First-principles data

formula & space group & functional & result \\
\hline
CaCo & #194 & r²SCAN & unit cell volume 91.36 Å³; number of atoms in the cell 4 \\
Ti2V2Mn3Co & R-3m & r²SCAN & volume of the conventional unit cell (hexagonal axes) 328.8 Å³; number of atoms in the cell 24 \\
Ge3Si & #115 & GFN1-xTB (tight binding) & unit cell volume 94.89 Å³; number of formula units Z 1; volume per atom 23.72 Å³ \\
Y2Rh3In & #164 & r²SCAN & volume of the conventional unit cell (12 atoms) 223.4 Å³ \\
Sr4FeRh2O9 & #150 & r2SCAN+U & unit cell volume 644.6 Å³; number of atoms in the cell 48; volume per atom 13.43 Å³ \\
CuSi2P3 & #44 & vdW-DF-cx & volume of the unit cell (Z = 2) 218.6 Å³; volume per atom 18.22 Å³ \\
Tl2Ba4Cu2HgO10 & #139 & r2SCAN+U & unit cell volume (38 atoms) 646.0 Å³ \\
W2Ti2S3Se5 & #6 & PBE+D3(BJ) & unit-cell volume (12 atoms) 232.9 Å³ \\
beta-tridymite silicon(IV) oxide & #194 & r²SCAN & unit cell volume (12 atoms) 202.8 Å³ \\
IrSn2 & #225 & PBE0 & unit cell volume 254.9 Å³; number of atoms in the cell 12 \\
Cs2Li2NiPdSe4 & #25 & HSE06 & volume of the conventional unit cell (Z = 1) 301.9 Å³; volume per atom 30.19 Å³ \\
calcium thioaluminate (CaAl2S4) & #166 & r2SCAN+D3(BJ) & conventional cell volume (hexagonal axes, 21 atoms) 462.8 Å³; volume per atom 22.04 Å³ \\
CoNiCu4 & #123 & optPBE-vdW & volume of the conventional unit cell 70.30 Å³; number of formula units Z 1 \\
ScTlS2 & #194 & PET-OMAD-S (machine-learned potential) & cell volume (Z = 2) 177.2 Å³ \\
Ti6RuFe & I4/mmm & PBEsol & unit cell volume 238.4 Å³; number of atoms in the cell 16; volume per atom 14.90 Å³ \\
ScPd2Ga & #194 & PBEsol & cell volume V (8 atoms) 133.1 Å³ \\